Computed values

trigonal Ni₁₅CrSi₂₄ (P3m1) by r²SCAN => density 5.14 g/cm³, energy above competing phases 53 meV/atom, cohesive energy 4.97 eV/atom, states at Fermi level 0.30 per eV per atom
tetragonal Fe₄YGe₆ (I4̄2m) by r²SCAN => density 7.35 g/cm³
rhombohedral Hf₂OSe (R3m) by GGA-PBEsol => density 12.49 g/cm³, mean distance to the nearest neighbour 2.403 Å, lattice constant a 3.262 Å
amorphous As15Sb6S62Se17 by r²SCAN+rVV10 (remark: a learned potential made the glass) => density 3.133 g/cm³, Young's modulus 13.035 GPa, mean coordination 2.220, mean bond length 2.272 Å, formation energy 0.014 eV/atom
Y3As2Se (Immm) by r²SCAN => density 5.62 g/cm³, energy above competing phases -7 meV/atom, cohesive energy 5.39 eV/atom, states at Fermi level 0.26 per eV per atom
As–Se glass (35 at.% As and 65 at.% Se) by r²SCAN+rVV10 (remark: a learned potential made the glass) => density 4.41 g/cm³
tetragonal LaAsO₄ (I4₁/a) by r²SCAN => density 5.77 g/cm³, energy above competing phases 8 meV/atom, cohesive energy 5.60 eV/atom
CuAlSeS (I212121) by r²SCAN => density 4.20 g/cm³, energy above competing phases 9 meV/atom, cohesive energy 4.10 eV/atom